DFT results

hybrid DFT (HSE06) predicts that P incorporated on the C sublattice (P<sub>C</sub>) in 4H-silicon carbide has a spin magnetic moment in the +1 charge state of 0 Bohr magnetons.

hybrid DFT (HSE06) predicts that a W–vacancy defect pair (W<sub>Hf</sub>–V<sub>O</sub>) in monoclinic hafnium oxide (remark: some electrons of W_Hf–v_O(-3) may be the host's own) has a spin magnetic moment in the -3 charge state of 1 Bohr magnetons.